Sc8GeP3Se4 [No. 166] / r2SCAN / C11: 171 GPa / C12: 46.0 GPa / C13: 56.6 GPa / C33: 155 GPa / C44: 72.7 GPa / C14: -16.7 GPa
In3Pt2MgCa2 [No. 8] / r2SCAN / C46: 1.9 GPa
GaY6Te3Se2 [No. 12] / r2SCAN+rVV10 / C44: 58.4 GPa / C55: 58.3 GPa / C66: 43.2 GPa / C15: -21.8 GPa / C25: 21.7 GPa / C35: 0.1 GPa
Y6Bi2SbSe3 [C2/m] / r2SCAN+rVV10 / C46: -11.4 GPa
V3GaO9 [No. 15] / r2SCAN / C44: 20.5 GPa / C55: 41.5 GPa / C66: 41.4 GPa / C15: -7.1 GPa / C25: 3.8 GPa / C35: 6.4 GPa
IrFeMn6 [No. 123] / r2SCAN / C11: 266 GPa / C12: 21.7 GPa / C13: 85.4 GPa / C33: 195 GPa / C44: 119 GPa / C66: 43.8 GPa
Fe6VSi5 [No. 71] / r2SCAN / C44: 149 GPa / C55: 146 GPa / C66: 150 GPa
GaBa2GeP [No. 11] / r2SCAN+rVV10 / C11: 43.3 GPa / C12: 15.2 GPa / C13: 25.2 GPa / C22: 83.7 GPa / C23: 19.2 GPa / C33: 57.1 GPa